Computed values

compound  space group  method  result
orthorhombic Y₂MoN₄  Pnma  the study of doping limits (r²SCAN, against HSE06's band edges)  p-type dopability limit above the valence band edge 0.74 eV; n-type pinning energy below the CBM -0.13 eV; lesser of the p-type doping limit above EV and the n-type doping limit below EC -0.13 eV
tetragonal ZnBeTe₂  I-42d  the study of doping limits (r²SCAN, against HSE06's band edges)  p-type dopability limit above the valence band edge -0.71 eV; n-type pinning energy below the CBM 0.92 eV
rhombohedral CdAl₂Se₂S₂  R-3m  the study of doping limits (r²SCAN+rVV10, against HSE06's band edges)  p-type dopability limit above the valence band edge 1.41 eV; n-type pinning energy below the CBM 0.66 eV; lesser of the p-type doping limit above EV and the n-type doping limit below EC 0.66 eV